Calculated properties

| formula | space group | method | result |
|---|---|---|---|
| orthorhombic CaPdO$_{3}$ | Imma | r2SCAN | E above hull 86 meV per atom; cohesive energy 4.55 eV/atom; crystal density 5.58 g/cm^3 |
| cubic FrPaO$_{3}$ | Pm-3m | r2SCAN | E above hull 0.0 meV per atom; crystal density 9.41 g/cm^3; formation energy per atom including spin-orbit coupling -3.227 eV/atom |
| orthorhombic Ba$_{2}$MgHfS$_{5}$ | Cmc2$_{1}$ | r²SCAN+rVV10 | E above hull 55 meV per atom; cohesive energy 5.23 eV/atom; crystal density 4.68 g/cm^3; formation energy per atom including spin-orbit coupling -2.080 eV/atom |
| triclinic silver neptunyl(V) selenite (AgNpO$_{2}$(SeO$_{3}$)) | P-1 | r²SCAN+U | E above hull 0.0 meV per atom; crystal density 7.02 g/cm^3 |